Calculated properties

orthorhombic AuCsTe (Pmma, #51)
functional: HSEsol
net moment: 0.00 μB/formula unit

tetragonal In2SbAs (P41212, #92)
functional: r2SCAN+rVV10
net moment: 0.00 μB/formula unit

MnFeS2 (P-4m2)
functional: vdW-DF-cx
net moment: 1.16 μB/formula unit

tetragonal AlZnCuAgSe4 (I-4, #82)
functional: r2SCAN+rVV10
net moment: 0.00 μB/formula unit

cubic VMnLa2O6 (Fm-3m, #225)
functional: GGA-PBE
remark: not the ground state
net moment: 5.85 μB/formula unit

triclinic BePO3F (P1, #1)
functional: r²SCAN
net moment: 0.00 μB/formula unit

HfNi (Pmma)
functional: r²SCAN
net moment: 0.00 μB/formula unit

NaCl-type zirconium monoarsenide
functional: r²SCAN
net moment: 0.00 μB/formula unit

orthorhombic Al3Co2La3 (Cmcm, #63)
functional: r²SCAN
net moment: 2.09 μB/formula unit

trigonal Ir2YO6 (P-31m, #162)
functional: r2SCAN+SOC
remark: not the ground state
net moment: 2.60 μB/formula unit

monoclinic SnGeSi8 (Cm, #8)
functional: r²SCAN
net moment: 0.00 μB/formula unit

tetragonal Ni12Fe3Ta (P4/mmm, #123)
functional: r²SCAN
remark: the magnetic order is undecided
net moment: 0.00 μB/formula unit